C₃H₆N₈O₆ (space group P1̄) by rVV10 -> unit cell volume 452.5 Å³, number of atoms in the cell 46
Rh₆CrSc (space group P4/mmm) by DFT (r2SCAN) -> unit cell volume 113.4 Å³, number of atoms in the cell 8
CsAg3S2 (space group P-3m1) by r2SCAN+rVV10 -> unit cell volume 173.8 Å³, number of formula units Z 1
D022 NbPd3 (space group I4/mmm) by PET-OMAD-S (machine-learned potential) -> unit cell volume (Z = 2) 119.8 Å³, volume per atom 14.98 Å³
SeO₃ (selenium trioxide) (space group P6₃22) by PET-OMat-S (machine-learned potential) -> unit cell volume 78.04 Å³, number of formula units Z 2
MnErBC (space group P4₁) by DFT (PBE) -> unit cell volume 209.0 Å³, number of formula units Z 4, volume per atom 13.06 Å³
Sc2GaAlO6 (space group Cm) by MACE-MPA-0 (machine-learned potential) -> unit cell volume 226.5 Å³, number of atoms in the cell 20
GaInCu₂O₄ (space group R3̄m) by DFT (PBEsol) -> unit cell volume (hexagonal axes) 295.2 Å³, number of formula units Z 3
ZnBeAt₄ (space group C2) by rVV10 -> unit cell volume 463.2 Å³, number of atoms in the cell 12
Pd₂CaSrO₅ (space group P2₁2₁2) by DFT (r2SCAN) -> unit cell volume 1032 Å³, number of formula units Z 8
NiZr₃O (space group Cmcm) by DFT (r2SCAN) -> unit cell volume (Z = 4) 320.9 Å³, volume per atom 16.04 Å³
InAuSc₂ (space group P4/mmm) by DFT (r2SCAN) -> unit cell volume 83.80 Å³, number of atoms in the cell 4, volume per atom 20.95 Å³
Ga₄NP₂Sb (space group P4̄m2) by SevenNet-l3i5 (machine-learned potential) -> unit cell volume 160.5 Å³, number of formula units Z 1, volume per atom 20.06 Å³
CuGeO₂ (space group P4/nmm) by DFT-LDA -> unit cell volume (8 atoms) 100.1 Å³, volume per atom 12.51 Å³
Mn5Ir3 (space group Pbam) by DFT (r2SCAN) -> unit cell volume (Z = 2) 221.0 Å³
PtHfO₄ (space group C2/m) by r2SCAN+D3(BJ) -> unit cell volume (12 atoms) 143.5 Å³, volume per atom 11.96 Å³